Mg2PdO4 in Cmmm by SCAN+rVV10 => volume 10.6 Å³/atom
IrTe in P6_3/mmc by r²SCAN => density 13.10 g/cm³, cohesive energy 4.62 eV/atom, states at Fermi level 0.479 per eV per atom
LiMgZr in P-3m1 by r²SCAN => volume 22.7 Å³/atom
LuZnSn in P63/mmc by r²SCAN with the coupling to phonons => Sommerfeld coefficient γ in r2SCAN 1.15 mJ/(mol K²)
CaVF7 in P21/m, holes by r²SCAN + spin-orbit coupling (remark: The holes are so heavy that they may hop rather than move in bands, which the calculation assumes) => Seebeck coefficient at 900 K (doping 1e+18 per cm³) 880 μV/K, Seebeck coefficient at 900 K (doping 1e+19 per cm³) 681 μV/K, Seebeck coefficient at 900 K (doping 1e+20 per cm³) 483 μV/K, Seebeck coefficient at 900 K (doping 1e+21 per cm³) 285 μV/K
CaLa3Y2Se6 in C2/m by r²SCAN+rVV10 => reflectance (450 nm) 9 %, reflectance (550 nm) 27 %, reflectance (633 nm) 34 %, reflectance (650 nm) 39 %
CaSnSb in Cmcm by r²SCAN+rVV10 => electrons per atom (filled shells, Sb 5p) 3.9, band centre from the Fermi level (filled shells, Sb 5p) -2.67 eV
Ba3TiS5 in I4/mcm, interstitial Ti by r²SCAN+rVV10 with HSE06 band edges (remark: further charges may be stable) => transition level above valence band (+3/+2) 0.77 eV, transition level below conduction band (+3/+2) 1.44 eV, transition level above valence band (+2/+1) 1.38 eV, transition level below conduction band (+2/+1) 0.83 eV
Hg0.25Cd0.75Se/Zn0.5Cd0.5Se heterostructure, pseudomorphic on GaSb(110) by HSE06 + spin-orbit coupling => electron barrier from the first layer into the second 0.377 eV, hole barrier from the first layer into the second 0.074 eV, calculated first layer's gap 0.922 eV, calculated second layer's gap 1.372 eV
MgRh2Zn in Fm-3m, on the lattice of MgRh2Si by r²SCAN => phonon-limited resistivity at 300 K 4.8 μΩ cm
La2RhPt4Sn3 in P-4m2 by r²SCAN => colour CIELAB (L*) 75, colour CIELAB (a*) -1, colour CIELAB (b*) 7, colour CIELAB (C*) 7
In2SiS3 in P-1 by r²SCAN+rVV10 and r²SCAN => mean longitudinal polar phonon 19 meV
YNi2B in P6222 by r²SCAN => field gradient Vzz (Y) 3.45 ×10²¹ V/m², field gradient's asymmetry (Y) 0.41, field gradient Vzz (Ni) 1.71 ×10²¹ V/m², field gradient's asymmetry (Ni) 0.61, quadrupole coupling size (Ni) 6.68 MHz, highest NQR line (Ni) 3.54 MHz
Li3BaGe2(20-1) surface in C2/m by r²SCAN => work function 2.24 eV
BaRh2Ge4S6 in Pbca by r²SCAN => bulk over shear modulus 1.61, longitudinal sound speed 5.26 km/s, transverse sound speed 3.07 km/s, mean sound speed 3.40 km/s, Debye temperature 373 K, minimum lattice thermal conductivity 0.86 W/(m K)
BeGaVO4 in Cmcm by r²SCAN+U => distance to the next valence band of its spin 0.00 eV
K2PbTeO6 in R3 by r²SCAN => hole mass (in the ab plane) 16 m_e, hole mass (along c) 38 m_e
FrMnF3 in Pm-3m, point defect Cr_Mn, 1-in-6 replacement by HSE06 => calculated widest gap near the Fermi level 4.244 eV, calculated gap between filled and empty levels 4.244 eV, net spin moment of the cell 1 μB, largest spin moment on one atom 4.429 μB
Fm-3m CsF(100) on Fddd SrN6(001) by r²SCAN+rVV10 => work of separation 0.277 J/m², shortest distance across 2.34 Å, interface dipole -1.50 eV
Nb2CN in Pmma by r²SCAN => electron-phonon coupling constant λ 0.642, electrons' mean free path at 300 K 4.281 nm
KBePO4 in Pna21 by r²SCAN (remark: signs depend on the cell's orientation) => Pockels coefficient (r42) -0.81 pm/V, Pockels coefficient (r23) -0.77 pm/V, Pockels coefficient (r13) 0.50 pm/V, Pockels coefficient (r33) 0.39 pm/V, Pockels coefficient (r51) 0.11 pm/V
Ga4GeS4 in Pa-3 by r²SCAN => field gradient Vzz (Ge) -1.43 ×10²¹ V/m², field gradient's asymmetry (Ge) 0.00, quadrupole coupling size (Ge) 6.76 MHz, highest NQR line (Ge) 1.13 MHz
C16H28Cu4I4N4O2S2 in P-1 by r²SCAN+rVV10 => elastic constant (C45) -0.9 GPa, elastic constant (C46) -0.2 GPa, elastic constant (C56) 1.2 GPa
Fd-3m MgAl2O4(100) on P4/nmm ThOS(001) by r²SCAN+rVV10 => shortest distance across 2.25 Å